Simulation summary

rhombohedral Mg-Pd-Cu compound Mg₄Pd₂Cu (space group R3̄m); DFT-r2SCAN; energy width ΔE of the hyperbolic window: 0.00 eV; interband ε2 averaged over 800–2500 nm: 44
YNi5Sb3 (space group Cmcm); DFT-r2SCAN; energy width ΔE of the hyperbolic window: 0.00 eV; interband ε2 averaged over 800–2500 nm: 35
Rh6IrPt (space group P4/mmm); DFT-r2SCAN; energy width ΔE of the hyperbolic window: 0.00 eV; interband ε2 averaged over 800–2500 nm: 74
orthorhombic Sr-Au-In compound SrAuIn₄ (space group Pmma); DFT-r2SCAN; energy width ΔE of the hyperbolic window: 0.00 eV; interband ε2 averaged over 800–2500 nm: 56
orthorhombic lanthanum platinum nitride La₃PtN (space group Pnma); DFT-r2SCAN; energy width ΔE of the hyperbolic window: 0.00 eV; interband ε2 averaged over 800–2500 nm: 30
Ni2B (space group C2/m); DFT-r2SCAN; energy width ΔE of the hyperbolic window: 0.00 eV; interband ε2 averaged over 800–2500 nm: 35
orthorhombic lithium titanium nitride LiTi₃N₄ (space group Cmmm); DFT-r2SCAN; energy width ΔE of the hyperbolic window: 0.15 eV; interband ε2 averaged over 800–2500 nm: 0.95
orthorhombic Rh-Cu-Al compound Rh₄CuAl₃ (space group Pmmm); DFT-r2SCAN; energy width ΔE of the hyperbolic window: 0.00 eV; interband ε2 averaged over 800–2500 nm: 30